Computed values

Compound	Space group	Case	Theory	Result
tetragonal BaCuSb2	P4/nmm, No. 129	-	r2SCAN+rVV10	Ba 5d partial density of states at the Fermi level per eV per Ba atom 0.47; Cu 3d partial density of states at the Fermi level per eV per Cu atom 0.19; Sb 5s partial density of states at the Fermi level per eV per Sb atom 0.017; Sb 5p partial density of states at the Fermi level per eV per Sb atom 0.64
orthorhombic AsLa2P4Sc3	Imm2, No. 44	+1.6% (010) biaxial strain	r2SCAN	maximum first-shell As–neighbour separation r_max 3.027 Å; out-of-plane strain normal to (010) -0.656 %
beta-Li3O4Ta	C2/c, No. 15	V(Li), Wyckoff site 8f, x = 0.19, y = 0.12, z = 0.89	r2SCAN with HSE06 band edges	ZPL (e⁻ capture at q = 0) 4.91 eV; relaxation energy for electron capture in charge state 0 1.64 eV; mean energy of the phonons coupled to electron capture by a center of charge 0 58 meV; Huang–Rhys factor (lower bound) for electron capture in the 0 charge state 28.4; classical nonradiative multiphonon (NMP) barrier for electron capture in charge state 0 1.62 eV; vertical emission energy for radiative electron capture by the 0 state 3.27 eV
triclinic Cs4O19S4V2	P-1, No. 2	-	HSE06	computed electronic band gap 3.40 eV